First-principles data

According to r²SCAN+U, Na$_{2}$MnSiO$_{4}$ (sodium manganese silicate) (space group Pc, no. 7) has a magnetic moment per atom of 0.00 μB/atom. At the DFT-r2SCAN level, ordered FeSb$_{0.5}$As$_{1.5}$ (space group Pm, no. 6) shows a magnetic moment per atom of 0.15 μB/atom. At the DFT-r2SCAN level, Ba4Mn2TiSbO11 (space group I41md) shows a magnetic moment per atom of 0.00 μB/atom. At the DFT-PBEsol level, SrYFe2O5 (space group P4/mmm) shows a magnetic moment per atom of 0.72 μB/atom.